Calculated properties

Task: estimate the r²SCAN result for CrNi$_6$Rh [Fmmm].
Answer: bulk modulus B 199 GPa

Task: estimate the r²SCAN result for HfTi$_2$NiCu$_2$Al$_3$ [Amm2].
Answer: bulk modulus B 144 GPa

Task: estimate the r²SCAN result for Ti2Ni2Cu2InGa [P-4m2].
Answer: bulk modulus B 158 GPa

Task: estimate the r²SCAN result for Cu$_3$ZnCr$_8$Se$_{16}$ [R3m].
Answer: bulk modulus B 80 GPa

Q: What does r²SCAN give for Mg$_2$CrTiN$_4$ [C2/m]?
A: The bulk modulus B is 212 GPa.

Q: What does r2SCAN+rVV10 give for Ba$_2$Sr$_4$Sb$_3$F$_2$ [I4/mmm]?
A: The bulk modulus B is 40 GPa.

Q: What does r²SCAN give for Cu$_3$Zn$_2$ [C2/m]?
A: The bulk modulus B is 139 GPa.

Q: What does GGA-PBEsol give for YTlPbI$_6$ [P312]?
A: The bulk modulus B is 14 GPa.

Q: What does r²SCAN give for monoclinic Na$_2$B$_{12}$H$_{12}$?
A: The bulk modulus B is 14 GPa.

Q: What does r²SCAN give for Zn$_5$In$_2$S$_8$ [C2]?
A: The bulk modulus B is 56 GPa.

Q: What does r²SCAN give for Mn4Cu2Ga2N [P4/mmm]?
A: The bulk modulus B is 101 GPa.

Q: What does r²SCAN give for TaCoIrAl [F-43m]?
A: The bulk modulus B is 236 GPa.

Q: What does r²SCAN give for NiPd$_4$Al [Cmmm]?
A: The bulk modulus B is 177 GPa.

Q: What does GGA-PBEsol give for Nb5Al3 [Cmmm]?
A: The bulk modulus B is 160 GPa.

Q: What does GGA-PBEsol give for Ca$_2$ScTaO$_6$ [P4/mmm]?
A: The bulk modulus B is 168 GPa.

Q: What does r²SCAN give for Cs2RbAl3Si3 [P63/mcm]?
A: The bulk modulus B is 33 GPa.